Computed values

Within r2SCAN, SrPdP2O7 (space group Imma) (remark: has imaginary modes) is found to have a phonon ω_min (imaginary modes negative) of -22 cm⁻¹, a high-frequency edge of the phonon DOS of 1263 cm⁻¹ and a highest zone-centre LO frequency of 1262 cm⁻¹.
LaMn2AsN2 (space group P21/m) was studied in r2SCAN (remark: has imaginary modes), where its phonon ω_min (imaginary modes negative) equals -418 cm⁻¹.
Within r²SCAN+U, MnTaNbO6 (space group P42nm) (remark: has imaginary modes) is found to have a phonon ω_min (imaginary modes negative) of -43 cm⁻¹ and a high-frequency edge of the phonon DOS of 867 cm⁻¹.
lead selenide (PbSe) (space group Cmcm) was studied in r²SCAN+rVV10 (remark: has imaginary modes), where its phonon ω_min (imaginary modes negative) equals -11 cm⁻¹, its high-frequency edge of the phonon DOS equals 172 cm⁻¹ and its highest zone-centre LO frequency equals 170 cm⁻¹. Experiment gives PbSe (NaCl type, Fm-3m) a zone-centre LO phonon of 133 cm⁻¹ (300 K).